Computed values

formula  functional  remark  optical dielectric constant  static permittivity ε_s
glassy SnGeS (atomic ratio Sn:Ge:S = 14:32:54)  r2SCAN+rVV10  a learned potential made the glass  9.02  24.7
glassy Si–Al–O–N (32.1 at.% Si, 7.5 at.% Al, 30.2 at.% O and 30.2 at.% N)  r2SCAN+rVV10  a learned potential made the glass  3.15  6.80
amorphous Hf53Y47 oxynitride with 10% N  r2SCAN+rVV10  a learned potential made the glass  4.41  21.6
glassy Ga–Zn–W–O (17.9 at.% Ga, 14.4 at.% Zn, 6.6 at.% W and 61.1 at.% O)  r2SCAN+rVV10  a learned potential made the glass  3.69  11.5
glassy Hf–Mg–O (20 at.% Hf, 20 at.% Mg and 60 at.% O)  r2SCAN+rVV10  a learned potential made the glass  3.73  16.5
glassy B–Al–Ge–Si–O (21.1 at.% B, 9.2 at.% Al, 4.6 at.% Ge, 3.5 at.% Si and 61.6 at.% O)  r2SCAN+rVV10  a learned potential made the glass; the cells have voids  2.29  4.65
an amorphous solid of 75.0% PbO, 25.0% Ga2O3 by moles  r2SCAN+rVV10  a learned potential made the glass  4.55  17.5
glassy SiTe (atomic ratio Si:Te = 47:53)  r2SCAN+rVV10  a learned potential made the glass  9.55  12.3
amorphous Si72B11Al10La7 oxynitride with 38% N  r2SCAN+rVV10  a learned potential made the glass  3.00  7.15
glassy Zn23Sn18O59  r2SCAN+rVV10  a learned potential made the glass  4.28  14.3
glassy Ti–Ta–Ba–O (14.9 at.% Ti, 12.6 at.% Ta, 5.6 at.% Ba and 66.9 at.% O)  r2SCAN+rVV10  a learned potential made the glass  4.44  23.3
glassy Si–P–O (29.1 at.% Si, 3.6 at.% P and 67.3 at.% O)  r2SCAN+rVV10  a learned potential made the glass  2.20  3.97
amorphous Si71Sr19La10 oxide  r2SCAN+rVV10  a learned potential made the glass  2.57  7.80
glassy Si–Al–O (24.6 at.% Si, 10.5 at.% Al and 64.9 at.% O)  r2SCAN+rVV10  a learned potential made the glass  2.29  4.71
glassy Si–Ca–O–N (32 at.% Si, 9.6 at.% Ca, 28 at.% O and 30.4 at.% N)  r2SCAN+rVV10  a learned potential made the glass  3.27  8.96
glassy Bi–Nb–Ta–Ti–O (25.3 at.% Bi, 5.1 at.% Nb, 3.3 at.% Ta, 2.5 at.% Ti and 63.8 at.% O)  r2SCAN+rVV10  a learned potential made the glass  5.11  31.7
amorphous Zn51In33Mg16 oxide  r2SCAN+rVV10  a learned potential made the glass  4.17  13.3
glassy SiBN:H (10 at.% Si, 20 at.% B, 30 at.% N and 40 at.% H, ρ = 2.261 g/cm³)  r2SCAN+rVV10  a learned potential made the glass  4.12  7.75